Task: estimate the DFT-LDA result for GeBiSbSe4 (I-4m2).
Answer: unit cell volume (Z = 2) 369.5 Å³ and volume per atom 26.39 Å³